tetragonal VS2 (space group P42/mnm) | PBEsol+DMFT | electronic specific-heat coefficient γ: 8.763 mJ/(mol K²)
hexagonal TiBiTe2 (space group P-6m2) | PBEsol+DMFT | electronic specific-heat coefficient γ: 11.936 mJ/(mol K²)